Simulation summary

| Crystal | Symmetry | System | Functional | Remark | Result |
|---|---|---|---|---|---|
| Zn2Te3O8 | C2/c | N on O's site, site 8f at 0.24 0.52 0.46, in the growth that favours it most | r2SCAN with HSE06 band edges | - | formation energy (charge +2, Fermi level at VBM) 1.25 eV; formation energy (charge 0, Fermi level at VBM) 3.76 eV; formation energy (charge -1, Fermi level at VBM) 5.08 eV |
| Fe$_3$Al$_2$Si$_3$ | P$\bar{1}$ | Ga substitutional on Si, site 2i at 0.46 0.59 0.65, in the growth that favours it most | r2SCAN with HSE06 band edges | further charges may be stable | formation energy (charge -1, Fermi level at VBM) 0.53 eV |
| BaRh$_2$Si$_9$ | C2/c | Sb substitutional on Si, site 4e at 0 0.75 0.25, in the growth that favours it most | r2SCAN with HSE06 band edges | further charges may be stable | formation energy (charge +1, Fermi level at VBM) 1.67 eV; formation energy (charge 0, Fermi level at VBM) 2.00 eV |
| RbSn2(PO4)3 | R-3 | interstitial Sn, in the growth that favours it most | r2SCAN with HSE06 band edges | further charges may be stable | formation energy (charge +4, Fermi level at VBM) -5.74 eV; formation energy (charge +3, Fermi level at VBM) -4.70 eV; formation energy (charge +2, Fermi level at VBM) -3.79 eV; formation energy (charge +1, Fermi level at VBM) 0.38 eV; formation energy (charge 0, Fermi level at VBM) 3.52 eV |
| MgCdTe2 | I-42d | interstitial Cd, in the growth that favours it most | r2SCAN+rVV10 with HSE06 band edges | further charges may be stable | formation energy (charge +1, Fermi level at VBM) 0.46 eV; formation energy (charge 0, Fermi level at VBM) 2.06 eV |
| InGa2N3 | Cmc21 | Eu on In's site, in equilibrium with the phases into which the crystal would decompose | r2SCAN with HSE06 band edges | - | formation energy (charge -1, Fermi level at VBM) 3.19 eV |
| Au(SeO$_3$)Cl | P$\bar{1}$ | vacant Cl site, site 2i at 0.27 0.2 0.43, in equilibrium with the phases into which the crystal would decompose | r2SCAN+rVV10 with HSE06 band edges | further charges may be stable | formation energy (charge +1, Fermi level at VBM) 0.42 eV; formation energy (charge 0, Fermi level at VBM) 1.33 eV |
| Ba$_3$Sb$_2$O | Pbam | H interstitial, in the growth that favours it most | r2SCAN+rVV10 with HSE06 band edges | - | formation energy (charge -1, Fermi level at VBM) 1.51 eV |
| Sn$_2$TeSe$_6$ | C2/m | Sn interstitial, in the growth that favours it most | r2SCAN+rVV10 with HSE06 band edges | - | formation energy (charge +2, Fermi level at VBM) 0.29 eV; formation energy (charge +1, Fermi level at VBM) 0.85 eV; formation energy (charge 0, Fermi level at VBM) 1.44 eV |
| Mg2Pt3O8 | C2/m | Pt on Mg's site, in equilibrium with the phases into which the crystal would decompose | r2SCAN with HSE06 band edges | - | formation energy (charge 0, Fermi level at VBM) 2.19 eV; formation energy (charge -1, Fermi level at VBM) 4.85 eV; formation energy (charge -2, Fermi level at VBM) 6.94 eV; formation energy (charge -3, Fermi level at VBM) 9.71 eV |
| BaAgTeF | P4/nmm | Ag antisite on the Ba site, in the growth that favours it most | r2SCAN+rVV10 with HSE06 band edges | - | formation energy (charge 0, Fermi level at VBM) 1.44 eV; formation energy (charge -1, Fermi level at VBM) 1.51 eV; formation energy (charge -2, Fermi level at VBM) 4.32 eV; formation energy (charge -3, Fermi level at VBM) 6.96 eV |
| Ba$_2$Y$_2$O$_5$ | C2/m | K substitutional on Ba, in the growth that favours it most | r2SCAN with HSE06 band edges | - | formation energy (charge +1, Fermi level at VBM) 0.62 eV; formation energy (charge -1, Fermi level at VBM) 1.64 eV |
| ZnInGaO4 | R3m | Y on Zn's site, in the growth that favours it most | r2SCAN with HSE06 band edges | further charges may be stable | formation energy (charge +1, Fermi level at VBM) -2.02 eV; formation energy (charge 0, Fermi level at VBM) 0.96 eV |
| K2AgAs3Se6 | P21/c | Ag vacancy, in the growth that favours it most | r2SCAN+rVV10 with HSE06 band edges | further charges may be stable | formation energy (charge 0, Fermi level at VBM) 0.63 eV; formation energy (charge -1, Fermi level at VBM) 1.15 eV |
| wurtzite beryllia | P6$_3$mc | Cu substitutional on Be, in the growth that favours it most | r2SCAN with HSE06 band edges | - | formation energy (charge +2, Fermi level at VBM) -0.03 eV; formation energy (charge +1, Fermi level at VBM) 0.27 eV; formation energy (charge 0, Fermi level at VBM) 1.99 eV; formation energy (charge -1, Fermi level at VBM) 6.14 eV; formation energy (charge -3, Fermi level at VBM) 24.82 eV |
| Zn$_2$BeO$_3$ | Imm2 | vanadium substitutional on Zn, in the growth that favours it most | r2SCAN with HSE06 band edges | further charges may be stable | formation energy (charge +3, Fermi level at VBM) -4.52 eV; formation energy (charge +2, Fermi level at VBM) -3.44 eV; formation energy (charge +1, Fermi level at VBM) -1.71 eV |
| HgP$_2$ | Pna2$_1$ | O substitutional on P, site 4a at 0.01 0.73 0.15, in the growth that favours it most | r2SCAN with HSE06 band edges | - | formation energy (charge +1, Fermi level at VBM) 0.97 eV; formation energy (charge 0, Fermi level at VBM) 2.27 eV; formation energy (charge -1, Fermi level at VBM) 3.10 eV |
| Sr$_2$Ge$_3$O$_8$ | C2/m | vacant O site, site 8j at 0.09 0.22 0.88, in the growth that favours it most | r2SCAN with HSE06 band edges | further charges may be stable | formation energy (charge +2, Fermi level at VBM) -4.08 eV; formation energy (charge +1, Fermi level at VBM) -0.98 eV; formation energy (charge 0, Fermi level at VBM) 1.44 eV |
| Sr3Ga2O6 | I4/mmm | Sr vacancy, site 4e at 0 0 0.18, in the growth that favours it most | r2SCAN with HSE06 band edges | further charges may be stable | formation energy (charge -1, Fermi level at VBM) 4.43 eV; formation energy (charge -2, Fermi level at VBM) 5.26 eV |
| SbO$_2$F | Cc | vacant Sb site, in equilibrium with the phases into which the crystal would decompose | r2SCAN with HSE06 band edges | further charges may be stable | formation energy (charge 0, Fermi level at VBM) 5.66 eV; formation energy (charge -1, Fermi level at VBM) 8.20 eV; formation energy (charge -2, Fermi level at VBM) 11.46 eV; formation energy (charge -3, Fermi level at VBM) 14.44 eV |
| Mg$_2$Al$_2$Se$_5$ | P$\bar{3}$m1 | Al antisite on the Mg site, in the growth that favours it most | r2SCAN+rVV10 with HSE06 band edges | further charges may be stable | formation energy (charge +1, Fermi level at VBM) -1.37 eV |
| TlCd(NO$_2$)$_3$ | R3 | Tl antisite on the Cd site, in equilibrium with the phases into which the crystal would decompose | r2SCAN with HSE06 band edges | further charges may be stable | formation energy (charge +1, Fermi level at VBM) -0.83 eV |
| Sr$_9$Cu$_2$Zn$_4$O$_{14}$ | C2/m | Sr antisite on the Zn site, site 4i at 0.4 0 0.46, in the growth that favours it most | r2SCAN with HSE06 band edges | - | formation energy (charge +1, Fermi level at VBM) 0.73 eV; formation energy (charge 0, Fermi level at VBM) 1.49 eV |
| Sr$_3$Al$_2$P$_4$ | C2/c | S substitutional on P, site 8f at 0.16 0.08 0.58, in the growth that favours it most | r2SCAN with HSE06 band edges | - | formation energy (charge +1, Fermi level at VBM) -0.36 eV; formation energy (charge 0, Fermi level at VBM) 1.57 eV |
| ordered GeSe$_{0.75}$S$_{0.25}$ | P$\bar{1}$ | N substitutional on Se, site 2i at 0.3 0.81 0.85, in the growth that favours it most | r2SCAN+rVV10 with HSE06 band edges | further charges may be stable | formation energy (charge +1, Fermi level at VBM) 2.62 eV; formation energy (charge 0, Fermi level at VBM) 2.29 eV; formation energy (charge -1, Fermi level at VBM) 2.45 eV |
| defect chalcopyrite zinc gallium sulfide | - | Al substitutional on Zn, in the growth that favours it most | r2SCAN with HSE06 band edges | - | formation energy (charge +1, Fermi level at VBM) -1.89 eV; formation energy (charge -1, Fermi level at VBM) 4.89 eV |
| ordered Ga$_{0.25}$Al$_{0.75}$N | Pmn2$_1$ | C substitutional on N, site 2a at 0 0.17 0.39, in the growth that favours it most | r2SCAN with HSE06 band edges | - | formation energy (charge 0, Fermi level at VBM) 3.49 eV; formation energy (charge -1, Fermi level at VBM) 5.17 eV |
| Ba$_3$In$_2$P$_4$ | C2/c | In antisite on the P site, site 8f at 0.12 0.33 0.03, in the growth that favours it most | r2SCAN+rVV10 with HSE06 band edges | further charges may be stable | formation energy (charge -2, Fermi level at VBM) 4.47 eV |
| NdMoO4Br | P-1 | Nd on Mo's site, site 2i at 0.27 0.59 0.63, in the growth that favours it most | r2SCAN with HSE06 band edges | further charges may be stable | formation energy (charge -1, Fermi level at VBM) 8.07 eV; formation energy (charge -2, Fermi level at VBM) 9.55 eV; formation energy (charge -3, Fermi level at VBM) 10.96 eV |
| stannite CCdTS | - | Li substitutional on Cd, in the growth that favours it most | r2SCAN with HSE06 band edges | - | formation energy (charge 0, Fermi level at VBM) 0.78 eV; formation energy (charge -1, Fermi level at VBM) 0.84 eV |
| RhSF | P3m1 | O substitutional on F, in the growth that favours it most | r2SCAN+rVV10 with HSE06 band edges | - | formation energy (charge 0, Fermi level at VBM) 1.25 eV; formation energy (charge -1, Fermi level at VBM) 2.11 eV |
| ordered ZnTe$_{0.8}$S$_{0.2}$ | Imm2 | vacant Te site, site 4d at 0 0.3 0.29, in the growth that favours it most | r2SCAN+rVV10 with HSE06 band edges | - | formation energy (charge +2, Fermi level at VBM) 0.93 eV; formation energy (charge +1, Fermi level at VBM) 1.98 eV; formation energy (charge 0, Fermi level at VBM) 1.97 eV; formation energy (charge -1, Fermi level at VBM) 3.60 eV; formation energy (charge -2, Fermi level at VBM) 4.87 eV; formation energy (charge -3, Fermi level at VBM) 7.34 eV |